First-principles data

CaB2O4 (101)/SrSe (100); r2SCAN+rVV10; work of separation (WoS) 0.586 J/m2; shortest film–substrate distance 2.57 angstrom; potential step due to the interface dipole -0.102 eV
PbSe in P63/mmc; PET-OMAD-S (machine-learned potential); elastic modulus C44 36.10 GPa; Hill-averaged Poisson ratio 0.304; isotropic aggregate VP 2.982 km s⁻¹; vt (polycrystal) 1.583 km s⁻¹; θD from the mean sound velocity 171.8 K; vs experiment: PbSe (Fm-3m): Poisson's ratio = 0.29 (300 K, ultrasonic pulse-echo), longitudinal speed of sound = 3200 m/s (300 K, ultrasonic pulse-echo), transverse speed of sound = 1750 m/s (300 K, ultrasonic pulse-echo); PbSe (cubic, Fm-3m): Debye temperature = 138 K (single crystal)
C7H3NO6U in P212121, #19; r2SCAN+rVV10; density 3.21 g cm⁻³
Sn (100)/ScAl3N4 (010) [wurtzite (11-20)]; r2SCAN+rVV10 (remark: this method failed a lab check: work of separation); work of separation (WoS) 0.961 J/m2